r²SCAN with HSE06 band edges run on Al8SbAs7 (space group F-43m, No. 216), Si substitutional on Al, site 16e at 0.13 0.13 0.13, in the growth that favours it most finished: formation energy with Fermi level at valence band top (charge +1) = -0.27 eV, formation energy with Fermi level at valence band top (charge 0) = 1.35 eV, formation energy with Fermi level at valence band top (charge -1) = 3.51 eV
r²SCAN with HSE06 band edges run on Mg2(BO3)F (space group Pnma), N on O's site, site 4c at 0.24 0.25 0.0, in the growth that favours it most finished: formation energy with Fermi level at valence band top (charge 0) = 2.68 eV, formation energy with Fermi level at valence band top (charge -1) = 5.66 eV
r²SCAN with HSE06 band edges run on MgCN2 (space group P63/mmc, No. 194), vacancy on the Mg sublattice, in the growth that favours it most (remark: further charges may be stable) finished: formation energy with Fermi level at valence band top (charge -1) = 6.70 eV, formation energy with Fermi level at valence band top (charge -2) = 8.40 eV
r²SCAN with HSE06 band edges run on CdGaON (space group Pca21, No. 29), Co substitutional on Ga, in equilibrium with the phases into which the crystal would decompose finished: formation energy with Fermi level at valence band top (charge +3) = 0.27 eV, formation energy with Fermi level at valence band top (charge +2) = -0.09 eV, formation energy with Fermi level at valence band top (charge +1) = 0.29 eV, formation energy with Fermi level at valence band top (charge 0) = 1.34 eV, formation energy with Fermi level at valence band top (charge -1) = 3.43 eV
r²SCAN+rVV10 with HSE06 band edges run on Cu2BeSiTe4 (space group I-42m, No. 121), Mg substitutional on Cu, in the growth that favours it most (remark: further charges may be stable) finished: formation energy with Fermi level at valence band top (charge +1) = 0.64 eV
r²SCAN with HSE06 band edges run on okayamalite (Ca2SiB2O7), O self-interstitial, in the growth that favours it most finished: formation energy with Fermi level at valence band top (charge +2) = 1.97 eV, formation energy with Fermi level at valence band top (charge +1) = 2.41 eV, formation energy with Fermi level at valence band top (charge 0) = 3.27 eV, formation energy with Fermi level at valence band top (charge -1) = 5.66 eV, formation energy with Fermi level at valence band top (charge -2) = 8.78 eV
r²SCAN with HSE06 band edges run on ScGa7N8 (space group Cm), Eu on Sc's site, in the growth that favours it most finished: formation energy with Fermi level at valence band top (charge -1) = 4.12 eV
r²SCAN with HSE06 band edges run on gamma-MnP4, O substitutional on P, site 4a at 0.2 0.25 0.44, in the growth that favours it most finished: formation energy with Fermi level at valence band top (charge -1) = 4.04 eV
r²SCAN with HSE06 band edges run on Cd2(SO4)(OH)2 (space group C2/c, No. 15), F substitutional on O, site 8f at 0.18 0.13 0.8, in the growth that favours it most finished: formation energy with Fermi level at valence band top (charge +1) = -1.88 eV, formation energy with Fermi level at valence band top (charge -1) = 5.63 eV
r²SCAN with HSE06 band edges run on AgSnO(PO4) (space group C2/c, No. 15), N substitutional on O, site 8f at 0.09 0.22 0.63, in equilibrium with the phases into which the crystal would decompose finished: formation energy with Fermi level at valence band top (charge 0) = 4.10 eV, formation energy with Fermi level at valence band top (charge -1) = 5.92 eV
r²SCAN+rVV10 with HSE06 band edges run on CdGaSbS (space group R3m, No. 160), Ni substitutional on Ga, in the growth that favours it most finished: formation energy with Fermi level at valence band top (charge 0) = 1.84 eV, formation energy with Fermi level at valence band top (charge -1) = 2.04 eV, formation energy with Fermi level at valence band top (charge -2) = 3.14 eV
r²SCAN with HSE06 band edges run on Sr4Hf3SnO12 (space group P-1), F on O's site, site 2i at 0.29 0.78 0.03, in the growth that favours it most (remark: further charges may be stable) finished: formation energy with Fermi level at valence band top (charge +1) = -2.54 eV
r²SCAN+rVV10 with HSE06 band edges run on Zr2SeS3 (space group C2/m, No. 12), vacancy on the Zr sublattice, site 4i at 0.25 0 0.63, in the growth that favours it most (remark: further charges may be stable) finished: formation energy with Fermi level at valence band top (charge +2) = 2.23 eV, formation energy with Fermi level at valence band top (charge 0) = 3.09 eV, formation energy with Fermi level at valence band top (charge -1) = 4.81 eV, formation energy with Fermi level at valence band top (charge -2) = 5.04 eV, formation energy with Fermi level at valence band top (charge -4) = 7.30 eV
r²SCAN with HSE06 band edges run on SrZnO2 (space group Pnma), N on O's site, site 4c at 0.26 0.25 0.46, in the growth that favours it most finished: formation energy with Fermi level at valence band top (charge +1) = 1.44 eV, formation energy with Fermi level at valence band top (charge 0) = 2.31 eV, formation energy with Fermi level at valence band top (charge -1) = 4.42 eV
r²SCAN with HSE06 band edges run on Au2O3 (space group Fdd2, No. 43), Li interstitial, in equilibrium with the phases into which the crystal would decompose (remark: further charges may be stable) finished: formation energy with Fermi level at valence band top (charge +1) = -0.06 eV
r²SCAN+rVV10 with HSE06 band edges run on orthorhombic GeSe, vacancy on the Se sublattice, in the growth that favours it most finished: formation energy with Fermi level at valence band top (charge +2) = 1.24 eV, formation energy with Fermi level at valence band top (charge +1) = 1.74 eV, formation energy with Fermi level at valence band top (charge 0) = 2.04 eV